Calculated properties

GaBP2 in P-4m2
functional: PBE+D3(BJ)
remark: doubtful: it includes the strain energy of another functional's geometry
energy relative to the composition-weighted average of BP and GaP in their F-43m forms: 235.5 meV per atom